Simulation summary

GeSn3 (R3m) was studied in PET-OMAD-S (machine-learned potential), where its conventional cell volume (hexagonal axes) equals 380.1 Å³, its number of atoms in the cell equals 12 and its volume per atom equals 31.68 Å³.

ScN (P-6m2) was studied in DFT-PBE, where its volume of the conventional unit cell (2 atoms) equals 23.72 Å³.

Within DFT-PBEsol, Si2GeO6 (C222) is found to have a conventional cell volume of 263.6 Å³ and a number of formula units Z of 2.

La12Rh2Ir5 (C2/m) was studied in DFT-r2SCAN, where its unit cell volume (Z = 2) equals 1163 Å³.

Within PET-OMat-S (machine-learned potential), Al8Cu2RhTi (P422) is found to have a cell volume (Z = 1) of 191.3 Å³.

Within SevenNet-l3i5 (machine-learned potential), CaCdHgF6 (Imm2) is found to have a conventional cell volume of 257.9 Å³, a number of formula units Z of 2 and a volume per atom of 14.33 Å³.

VCuF4 (Cmmm) was studied in r2SCAN+U, where its unit cell volume equals 146.8 Å³ and its number of formula units Z equals 2.

Within r2SCAN+D3(BJ), ThNI (P4/nmm) is found to have a volume of the conventional unit cell (Z = 2) of 157.2 Å³.

Within DFT-r2SCAN, Sr4Ba6O (P-4) is found to have a cell volume V (Z = 1) of 632.9 Å³ and a volume per atom of 57.54 Å³.

SnAu2Sr (R-3m) was studied in DFT-PBEsol, where its unit-cell volume (hexagonal axes, 12 atoms) equals 297.4 Å³.

ZnTi3B4 (Pmmm) was studied in PET-OMAD-S (machine-learned potential), where its unit cell volume (Z = 1) equals 79.54 Å³.

W2Fe21C6 (Fm-3m) was studied in DFT-r2SCAN, where its volume of the conventional unit cell (Z = 4) equals 1159 Å³.

CuKCs2F6 double perovskite was studied in HSEsol, where its unit-cell volume equals 697.4 Å³, its number of formula units Z equals 4 and its volume per atom equals 17.44 Å³.

InAsSe (Pm) was studied in r2SCAN+rVV10, where its unit cell volume (6 atoms) equals 182.6 Å³.

Mo2V4N3 (C2) was studied in PET-OMat-S (machine-learned potential), where its unit cell volume (Z = 2) equals 201.0 Å³ and its volume per atom equals 11.17 Å³.

PdK2C2 (P-3m1) was studied in PET-OMAD-S (machine-learned potential), where its unit cell volume (5 atoms) equals 117.0 Å³.